Simulation summary

According to PBEsol, Ge2Sb2Se2Te3 (Cm, No. 8) has a unit cell volume of 507.3 Å³, a number of formula units Z of 2 and a volume per atom of 28.18 Å³.
At the MACE-MPA-0 (a learned potential that was trained on PBE), at its own relaxed structure and not DFT's level, NaCl-type SnTe shows a conventional cell volume of 261.6 Å³ and a number of formula units Z of 4.
According to r²SCAN, Al2AsInSb2 (Imm2, No. 44) has a volume of the unit cell (12 atoms) of 347.5 Å³.
At the r²SCAN level, L21 GaPd2Sc shows a unit cell volume (16 atoms) of 254.4 Å³.
At the r²SCAN level, BiBrMg2 (R-3m, No. 166) shows a cell volume (hexagonal axes) of 694.1 Å³ and a number of atoms in the cell of 24.
According to PET-OMat-S (machine-learned potential), EuMnO2 (R-3m, No. 166) (remark: not the ground state) has a unit-cell volume (hexagonal axes) of 167.1 Å³ and a number of formula units Z of 3.
According to r²SCAN, NiCu3Al2 (Cmmm) has a cell volume V (12 atoms) of 145.1 Å³.
According to PET-OMat-S (machine-learned potential), Ca2Cu3 (Immm, No. 71) has a volume of the conventional unit cell of 201.3 Å³ and a number of formula units Z of 2.